First-principles data

InGa3Al4N8 (R3m, rhombohedral) by MACE-MPA-0+D3(BJ) (machine-learned potential) -> unit cell volume (hexagonal axes, 48 atoms) 546.0 Å³
NiGeF4 (Pmn2_1, orthorhombic) by r2SCAN+U -> unit cell volume 182.2 Å³, number of formula units Z 2, volume per atom 15.18 Å³
InBi (F-43m) by r2SCAN-L -> volume of the conventional unit cell 314.8 Å³, number of formula units Z 4
CdGeNAs (P3m1, trigonal) by RPBE -> unit cell volume 84.02 Å³, number of formula units Z 1